Crystal	Space group	Functional	Result
Bi8Se3P	P3m1, No. 156	LDA	volume of the conventional unit cell 348.2 Å³; number of formula units Z 1
Zr3Cu4Pb2	P-62m, No. 189	PBEsol	volume of the unit cell 160.9 Å³; number of formula units Z 1; volume per atom 17.87 Å³
LaMoF6	C2/m	r2SCAN+U	cell volume V (16 atoms) 228.2 Å³
CaRh6P4	P-6m2, No. 187	r2SCAN	volume of the conventional unit cell (Z = 1) 155.0 Å³
hexagonal lanthanum oxysulphide	P-3m1, No. 164	PBEsol	volume of the unit cell (5 atoms) 95.96 Å³; volume per atom 19.19 Å³
thallium hafnium bromide	Fm-3m, No. 225	PBE	cell volume V 1247 Å³; number of atoms in the cell 36
ordered Hg0.8Zn0.2S0.4Te0.6	R3m, No. 160	Stillinger-Weber (force field)	unit cell volume (hexagonal axes) 866.7 Å³; number of atoms in the cell 30; volume per atom 28.89 Å³
GeSn8C	R3m, No. 160	PBEsol	cell volume (hexagonal axes) 890.7 Å³; number of formula units Z 3; volume per atom 29.69 Å³
RuRh4Si5	Cmmm	PET-OMat-S (machine-learned potential)	cell volume V 261.6 Å³; number of atoms in the cell 20
Sc3B	R-3m	PET-OMat-S (machine-learned potential)	volume of the conventional unit cell (hexagonal axes) 249.5 Å³; number of formula units Z 3
TaIrZn2	F-43m	PBEsol	unit cell volume (Z = 4) 233.5 Å³; volume per atom 14.59 Å³
tin monocarbide	P3m1, No. 156	r2SCAN	volume of the unit cell 160.7 Å³; number of formula units Z 5; volume per atom 16.07 Å³